r2SCAN meta-GGA run on NiAsSe (P21/c) finished: energy above the convex hull = 0.0 meV/atom, E_coh = 3.67 eV/atom, density of states at the Fermi level = 0.53 per eV per atom, unrenormalised electronic heat capacity coefficient = 3.78 mJ/(mol K²), density ρ = 6.87 g cm⁻³; vs expt.: NiAsSe (jolliffeite, Pa-3): density = 7.1 g/cm³ (calculated from X-ray cell)
r2SCAN meta-GGA run on CrCo2Ir (Ama2) finished: energy above the convex hull = 103 meV/atom, E_coh = 5.04 eV/atom, density of states at the Fermi level = 0.62 per eV per atom, unrenormalised electronic heat capacity coefficient = 5.88 mJ/(mol K²), density ρ = 12.27 g cm⁻³, SOC-corrected formation energy = -0.024 eV/atom
r2SCAN+rVV10 run on YAgTeS (R-3m) finished: heat capacity C_v at 50 K = 44.0 J/(mol K), heat capacity C_v at 100 K = 72.0 J/(mol K), heat capacity C_v at 200 K = 90.0 J/(mol K), heat capacity C_v at 298 K = 95.2 J/(mol K), heat capacity C_v at 600 K = 98.4 J/(mol K), heat capacity C_v at 1000 K = 99.2 J/(mol K)
r2SCAN+rVV10 run on TlSe2Cl6 (C2/c) finished: energy above the convex hull = 126 meV/atom, E_coh = 2.27 eV/atom, density of states at the Fermi level = 0.24 per eV per atom, unrenormalised electronic heat capacity coefficient = 5.04 mJ/(mol K²), density ρ = 3.56 g cm⁻³, SOC-corrected formation energy = -0.517 eV/atom